Computed values

1. ordered PbS0.2Se0.8 (space group R3m): PBEsol cell volume V (hexagonal axes) 1071 Å³, number of atoms in the cell 30
2. ZnGaGeN3 (space group P21): r²SCAN cell volume V 272.9 Å³, number of formula units Z 4, volume per atom 11.37 Å³
3. CoPdSi2 (space group P21): PET-MAD-S 1.6 (machine-learned potential) cell volume V 98.08 Å³, number of atoms in the cell 8, volume per atom 12.26 Å³
4. KLiZn2As2 (space group P-3m1): r²SCAN cell volume V (6 atoms) 126.0 Å³
5. CrNi2 (space group Pnma): r²SCAN cell volume V (12 atoms) 127.4 Å³, volume per atom 10.62 Å³
6. YScCu2 (space group P4/mmm): r²SCAN cell volume V 75.44 Å³, number of atoms in the cell 4
7. NaLiAl2S4 (space group Pc): r²SCAN cell volume V 344.6 Å³, number of formula units Z 2, volume per atom 21.54 Å³
8. HfFe5 (space group F-43m): r²SCAN cell volume V (Z = 4) 319.9 Å³
9. Li2PdAl (space group F-43m): PBEsol cell volume V 219.7 Å³, number of atoms in the cell 16
10. ordered ZnSe0.2S0.8 (space group I-4m2): HSE06+D3 cell volume V (20 atoms) 396.2 Å³
11. Pb4Cd2Se3Te3 (space group Cm): HSE06 cell volume V 712.0 Å³, number of formula units Z 2
12. NaAg2InCl6 (space group R3): r2SCAN+D3(BJ) cell volume V (hexagonal axes, Z = 3) 711.9 Å³
13. C14 Laves phase Na2Ba (space group P63/mmc): r²SCAN cell volume V (Z = 4) 565.3 Å³, volume per atom 47.11 Å³
14. AlZr2Ti2TaN6 (space group C2/m): r²SCAN cell volume V (Z = 2) 248.2 Å³
15. zinc-blende AlP: PBE+D3(BJ) cell volume V (Z = 4) 164.2 Å³, volume per atom 20.53 Å³
16. Zn2HfZrO6 (space group Fm-3m): PBE cell volume V (40 atoms) 552.4 Å³
17. ordered In0.8Al0.2P0.8Sb0.2 (space group Imm2): MACE-MPA-0 (machine-learned potential) cell volume V (20 atoms) 538.7 Å³
18. YScSb (space group P4/nmm): PBEsol cell volume V (6 atoms) 148.7 Å³
19. RbPCl6 (space group C2/c): r2SCAN+rVV10 cell volume V (Z = 4) 788.2 Å³
20. YAg2In (space group Fm-3m): HISS cell volume V (16 atoms) 338.5 Å³, volume per atom 21.16 Å³
21. GeSi5N8 (space group R-3m): PBE cell volume V (hexagonal axes) 369.4 Å³, number of formula units Z 3
22. Au3Cu (space group I4/mmm): WC cell volume V (8 atoms) 128.5 Å³, volume per atom 16.06 Å³
23. CoBiSe (space group Pmn21): HSEsol cell volume V 113.7 Å³, number of formula units Z 2, volume per atom 18.95 Å³
24. CsCuC2 (space group P4/mmm): PBEsol cell volume V (4 atoms) 110.2 Å³